Computed values

| Crystal | Symmetry | Method | Result |
|---|---|---|---|
| Ag₄MgZn₃ | P4/mmm | r²SCAN | ε_2^inter(3 eV) 10; ε_2^inter(5 eV) 2.9 |
| Si₃Sr₄Zn | Pmm2 | r²SCAN | ε_2^inter(3 eV) 11; ε_2^inter(5 eV) 6.1 |
| BRh₃Tm | Pm3̄m | r²SCAN | ε_2^inter(3 eV) 14; ε_2^inter(5 eV) 9.5 |
| MgCu2Zn2 | R-3m | r²SCAN | ε_2^inter(3 eV) 16; ε_2^inter(5 eV) 4.2 |
| Ga₂Sr₂Zn₃ | C2/m | r²SCAN | ε_2^inter(0.5 eV) 56; ε_2^inter(0.75 eV) 36; ε_2^inter(1 eV) 27; ε_2^inter(1.25 eV) 26; ε_2^inter(1.5 eV) 18; ε_2^inter(2 eV) 12 |
| HfAg2Zn9 | R-3m | r²SCAN | ε_2^inter(3 eV) 25; ε_2^inter(5 eV) 5.6 |
| VRh6Ge | P4/mmm | r²SCAN | ε_2^inter(0.5 eV) 57; ε_2^inter(0.75 eV) 46; ε_2^inter(1 eV) 67; ε_2^inter(1.25 eV) 68; ε_2^inter(1.5 eV) 70; ε_2^inter(2 eV) 51 |
| Y2Ag3Cd3 | R3m | r²SCAN | ε_2^inter(3 eV) 11; ε_2^inter(5 eV) 9.0 |
| LaYbOs2Si2 | P4mm | r²SCAN | ε_2^inter(3 eV) 11; ε_2^inter(5 eV) 8.6 |
| CoNi9Ge2 | P4/mmm | r²SCAN | ε_2^inter(3 eV) 11; ε_2^inter(5 eV) 6.7 |
| type-I clathrate Ba₄Si₂₃ | - | r²SCAN | ε_2^inter(0.5 eV) 69; ε_2^inter(0.75 eV) 30; ε_2^inter(1 eV) 26; ε_2^inter(1.25 eV) 14; ε_2^inter(1.5 eV) 8.2; ε_2^inter(2 eV) 5.4 |
| Au₂NiZn | P4mm | r²SCAN | ε_2^inter(3 eV) 8.7; ε_2^inter(5 eV) 6.7 |
| Au₄Cu₂Y₃ | C2/m | r²SCAN | ε_2^inter(3 eV) 7.3; ε_2^inter(5 eV) 5.6 |
| RhRuTa₆ | I4/mmm | r²SCAN | ε_2^inter(3 eV) 16; ε_2^inter(5 eV) 14 |
| GaZr6N4 | Cmcm | r²SCAN | ε_2^inter(3 eV) 11; ε_2^inter(5 eV) 7.1 |
| Ba₅I₄Tl | I4/m | r2SCAN+rVV10 | ε_2^inter(3 eV) 2.6; ε_2^inter(5 eV) 1.5 |
| Pt₈Y₃Zn | R3m | r²SCAN | ε_2^inter(3 eV) 14; ε_2^inter(5 eV) 6.5 |
| Cu3GeSe2S2 | Fmm2 | r²SCAN | ε_2^inter(0.5 eV) 21; ε_2^inter(0.75 eV) 6.6; ε_2^inter(1 eV) 3.3; ε_2^inter(1.25 eV) 1.5; ε_2^inter(1.5 eV) 1.2; ε_2^inter(2 eV) 4.7 |
| Ba₃In₈Pd₃ | Immm | r²SCAN | ε_2^inter(0.5 eV) 41; ε_2^inter(0.75 eV) 32; ε_2^inter(1 eV) 37; ε_2^inter(1.25 eV) 35; ε_2^inter(1.5 eV) 26; ε_2^inter(2 eV) 20 |
| CrP₂ | C2/m | r²SCAN | ε_2^inter(3 eV) 19; ε_2^inter(5 eV) 23 |
| Au₂Ba₄Pd | C2/m | r²SCAN | ε_2^inter(0.5 eV) 39; ε_2^inter(0.75 eV) 26; ε_2^inter(1 eV) 18; ε_2^inter(1.25 eV) 18; ε_2^inter(1.5 eV) 15; ε_2^inter(2 eV) 8.0 |
| AlFe₃Ti₂ | P6₃/mmc | r²SCAN | ε_2^inter(3 eV) 17; ε_2^inter(5 eV) 5.8 |
| LuRh₂ Laves phase | - | r²SCAN | ε_2^inter(0.5 eV) 85; ε_2^inter(0.75 eV) 73; ε_2^inter(1 eV) 62; ε_2^inter(1.25 eV) 47; ε_2^inter(1.5 eV) 46; ε_2^inter(2 eV) 24 |
| AlPtTa₂ | P4mm | r²SCAN | ε_2^inter(0.5 eV) 56; ε_2^inter(0.75 eV) 50; ε_2^inter(1 eV) 42; ε_2^inter(1.25 eV) 32; ε_2^inter(1.5 eV) 30; ε_2^inter(2 eV) 32 |